First-principles data

CrBiScCuO₆ in #8 was studied in r2SCAN+rVV10, where its volume of the conventional unit cell equals 225.2 Å³, its number of formula units Z equals 2 and its volume per atom equals 11.26 Å³.